Simulation summary

compound; space group; theory; volume of the unit cell [Å³]; number of formula units Z
ScGaO3; Cm, no. 8; r²SCAN+D3(BJ); 222.4; 4
Sc3GeB; Pm-3m, no. 221; GGA-PBE; 95.55; 1